Calculated properties

According to band alignment (HSE06, as a correction to r²SCAN+rVV10), the (110) surface of CuZn2GaTe4 [I-42m] has a margin for making hydrogen at pH 7 by HSE06 of 0.44 eV, a margin for making oxygen at pH 7 by HSE06 of 0.10 eV and a limiting margin for splitting neutral water by HSE06 at the most stable face of 0.10 eV.